DFT results

RPA@r²SCAN run on SiSbTe3 (Cm) finished: energy relative to the Cm ordering with 33% unlike pairs = -0.025 meV/atom